We ran BEEF-vdW on AlB2-type zirconium diboride (space group P6/mmm, no. 191) and found that its cell volume (3 atoms) is 30.83 Å³.